HSE06 gives trigonal ScInN2 (P3m1) (uniaxial strain ε = -1.5% along [1-100]) a computed energy gap of 2.39 eV.
HSE06 gives AgCrF5 (C2/m) a computed energy gap of 2.15 eV.
HSE06 predicts that monoclinic TlLu7Y8O16(O2)8 (Cm) has a computed energy gap of 4.01 eV.
HSE06 predicts that the (10-10) face of rhombohedral Sc4RhPd2Ga (R-3m) (6.7 Å thick) has a computed energy gap of 0.00 eV.
HSE06 gives rhombohedral RbTbSe2 (R-3m) (remark: 4f levels left out) a computed energy gap of 2.75 eV.
HSE06 gives tetragonal Ti6RuRh (I4/mmm) a computed energy gap of 0.00 eV.
HSE06 predicts that LaPdAu3 (P21/m) has a computed energy gap of 0.00 eV.
GAM gives rhombohedral Ga3AlAs2Sb2 (R3m) (uniaxial ε_[1-100] = +2%, ε_⊥ = 0) a computed energy gap of 0.00 eV.
HSE06 gives 6H-SiC (P63mc) a computed energy gap of 2.92 eV. As measured, it has a band gap of 3.0 eV (6H, 298 K).
HSE06 gives La7NBr12 (R-3) a computed energy gap of 0.00 eV.
HSE06 predicts that trigonal Ca4Bi2O9 (P-3c1) has a computed energy gap of 3.14 eV.
r²SCAN+rVV10 predicts that trigonal NaCaNpCl6 (P-31c) has a computed energy gap of 2.00 eV.